First-principles data

| formula | space group | theory | mean free-carrier plasma frequency ωpl [eV] |
|---|---|---|---|
| AgInN₂Sr₆ | P6̄m2 | r2SCAN, from the Fermi surface | 0.92 |
| Cu₄Ru₅Ti₆ | I4/mmm | r2SCAN, from the Fermi surface | 3.38 |
| B₄C₄Mo₂Ta₅ | Immm | PBEsol, from the Fermi surface | 4.37 |
| BCl₂Hf₂ | R3̄m | r2SCAN+rVV10, from the Fermi surface | 2.82 |
| CrP₂ | C2/m | r2SCAN+rVV10, from the Fermi surface | 2.19 |
| Pd₂RuTa₂ | Immm | PBE, from the Fermi surface | 4.57 |
| Nb₂Se | P4/nmm | r2SCAN, from the Fermi surface | 2.85 |
| NiPtTe₂ | R3m | r2SCAN+rVV10, from the Fermi surface | 4.82 |
| PVZr | Pnma | r2SCAN, from the Fermi surface | 2.71 |
| AcAgBi₂ | P4/nmm | r2SCAN+rVV10, from the Fermi surface | 4.63 |
| GeN₂SnSr₃ | P2₁/m | r2SCAN+rVV10, from the Fermi surface | 2.21 |
| H₅K₂Pt | P4/mmm | r2SCAN+rVV10, from the Fermi surface | 3.51 |